First-principles data

Compound	Theory	Remark	Result
amorphous Hf59Si23Y18 oxide	r²SCAN+rVV10	a learned potential made the glass	harmonic heat capacity at 500 K 0.399 J/(g K); harmonic heat capacity at 600 K 0.415 J/(g K)
amorphous Zr56Hf23La13Si8 oxide	r²SCAN+rVV10	a learned potential made the glass	harmonic heat capacity at 100 K 0.158 J/(g K); harmonic heat capacity at 150 K 0.241 J/(g K); harmonic heat capacity at 200 K 0.304 J/(g K); harmonic heat capacity at 250 K 0.351 J/(g K); harmonic heat capacity at 300 K 0.386 J/(g K); harmonic heat capacity at 400 K 0.430 J/(g K)
amorphous Zr₀.₃₆La₀.₂₆Si₀.₂₆Al₀.₁₂O₁.₈₁	r²SCAN+rVV10	a learned potential made the glass	harmonic heat capacity at 100 K 0.189 J/(g K); harmonic heat capacity at 150 K 0.286 J/(g K); harmonic heat capacity at 200 K 0.362 J/(g K); harmonic heat capacity at 250 K 0.420 J/(g K); harmonic heat capacity at 300 K 0.464 J/(g K); harmonic heat capacity at 400 K 0.524 J/(g K)
amorphous Ge₁₉S₉Te₇₂	r²SCAN+rVV10	a learned potential made the glass	harmonic heat capacity at 500 K 0.227 J/(g K); harmonic heat capacity at 600 K 0.228 J/(g K)